DFT results

| formula | space group | case | method | remark | result |
|---|---|---|---|---|---|
| C6H10CuN8O6 | P-1 | - | r2SCAN+rVV10 | - | V<sub>zz</sub>(Cu) 2.25 ×10²¹ V/m²; copper electric field gradient (EFG) asymmetry parameter 0.40; Cu NQCC (absolute value) 12.0 MHz; highest pure quadrupole resonance frequency of copper 6.15 MHz |
| Ir-Cu-Al compound Ir<sub>2</sub>CuAl<sub>4</sub> | R-3m, no. 166 | (10-11) slab, 10.8 Å thick film | DFT (r2SCAN) | - | mean density of states in a window of roughly ±0.2 eV centred on E<sub>F</sub> 0.358 states/eV per atom |
| amorphous cobalt-hafnium-niobium (78 at.% Co, 14 at.% Hf and 8 at.% Nb) | - | - | DFT (r2SCAN) | a learned potential made the glass; this method failed its lab check | vibrational contribution to the thermal conductivity at 300 K 0.65 W/mK |
| magnesium silver chloride (MgAgCl<sub>3</sub>) | P-31m, no. 162 | +2.4% (11-20) biaxial strain | hybrid DFT (HSE06) | - | theoretical band-gap energy 4.54 eV |
| sodium silver ruthenium bromide (NaAg<sub>2</sub>RuBr<sub>8</sub>) | P2/m, no. 10 | 99Ru Mössbauer parameters | r2SCAN+rVV10 | - | Ru Mössbauer isomer shift with respect to ruthenium metal -0.50 mm/s; quadrupole coupling eQV_zz at the Ru site 0.79 mm/s; V<sub>zz</sub>(Ru) 10.2 ×10²¹ V/m²; ruthenium electric field gradient (EFG) asymmetry parameter 0.91 |
| rubidium scandium plutonium selenide (Rb<sub>3</sub>Sc<sub>2</sub>PuSe<sub>6</sub>) | C2/m, no. 12 | - | r2SCAN+rVV10 | - | n-type DOS effective mass 6.8 m0; effective conduction band density of states (300 K) 4.5e+20 cm^-3; energy separation to the next conduction band of the same spin 0.05 eV; energy distance to the bottom of the conduction band of opposite spin 0.34 eV; effective mass (holes) 14 m0; density-of-states mass m<sub>d</sub>* for holes 5.3 m0 |
| sulphotsumoite (Bi<sub>3</sub>Te<sub>2</sub>S) | - | p-type carriers | r2SCAN + SOC | The undoped crystal's own electrons and holes change the coefficient by 10 μV/K or more up to 10¹⁹ per cm³ at 300 K, up to 10²⁰ at 600 K and up to 10²⁰ at 900 K, and the second set's often at heavier doping and lower temperature too. Those values hang on the gap, and on giving electrons and holes the same relaxation time. r2SCAN usually makes a gap too narrow. HSE06 gives these bands a gap of 0.04 eV | thermopower at 600 K for a doping level of 1e+19 cm⁻³ 32 μV/K; thermopower at 600 K for a doping level of 1e+20 cm⁻³ 74 μV/K; thermopower at 600 K for a doping level of 1e+21 cm⁻³ 30 μV/K |
| plutonium zirconium fluoride (PuZrF<sub>7</sub>) | P2<sub>1</sub>, no. 4 | - | DFT (r2SCAN) | - | μ_0M_s 0.38 T |
| thallium cobalt niobium selenide (TlCoNbSe<sub>3</sub>) | P2<sub>1</sub>/m, no. 11 | - | DFT (r2SCAN) | - | V<sub>zz</sub>(Nb) -5.72 ×10²¹ V/m²; niobium electric field gradient (EFG) asymmetry parameter 0.30; Nb NQCC (absolute value) 44.3 MHz; highest pure quadrupole resonance frequency of niobium 7.33 MHz |
| Ru-Ag-Sn compound RuAgSn<sub>4</sub> | Fmmm, no. 69 | Bi<sub>Sn</sub>, 1 of 16 replaced | DFT (r2SCAN) | - | lattice parameter along the a axis 9.500 Å; unit-cell edge length b 9.529 Å; unit-cell parameter c 11.48 Å; average nearest-neighbor distance at the 13-coordinate dopant site 3.277 Å; relative variation of the volume per atom 1.156 % |
| zirconium tungsten boride (ZrW<sub>2</sub>B<sub>4</sub>) | Immm, no. 71 | - | DFT (r2SCAN) | - | bare plasma frequency ω<sub>pl</sub> 5.71 eV; rms Fermi velocity ⟨v_F²⟩^(1/2) 6.89 ×10⁵ m/s; ρ<sub>0λ</sub> product 11.0 ×10⁻¹⁶ Ω m²; lowest plasma frequency ω<sub>p</sub> 5.40 eV; ħω_p (max) 5.98 eV; figure of merit ρλ along the optimal transport axis 10.2 ×10⁻¹⁶ Ω m² |
| RbNaSnF6 | P-31c | - | DFT (r2SCAN) | - | Na NQCC (absolute value) 1.44 MHz; highest pure quadrupole resonance frequency of sodium 0.718 MHz; V<sub>zz</sub>(Sn) 1.66 ×10²¹ V/m²; tin electric field gradient (EFG) asymmetry parameter 0.00; V<sub>zz</sub>(F) 10.7 ×10²¹ V/m²; fluorine electric field gradient (EFG) asymmetry parameter 0.07 |
| Ga1 In1 P1 Sb1 | P3m1, no. 156 | - | SevenNet-l3i5 (machine-learned potential) | - | formation enthalpy -0.21 eV/atom |
| cesium magnesium manganese oxide (CsMg<sub>4</sub>Mn<sub>6</sub>O<sub>15</sub>) | Im-3m, no. 229 | - | r2SCAN+U | - | Mn 3d partial density of states at the Fermi level per eV per Mn atom 0.094; O 2p partial density of states at the Fermi level per eV per O atom 0.036 |
| Ni<sub>2</sub>Si(100) [Pnma] on a BaH<sub>2</sub>(011) [Pnma] substrate | - | - | r2SCAN+rVV10 with HSE06 band edges | this method failed a lab check: a barrier's change between two metals on one substrate | electron injection barrier 1.39 eV; hole injection barrier 2.49 eV |
| magnesium silicide (Mg<sub>2</sub>Si) | Fm-3m, no. 225 | T/K = 600 | DFT (r2SCAN) | - | upper cut-off frequency enclosing 50% of the integrated spectral thermal conductivity κ(ω) 132 cm^-1; upper cut-off frequency enclosing 90% of the integrated spectral thermal conductivity κ(ω) 238 cm^-1 |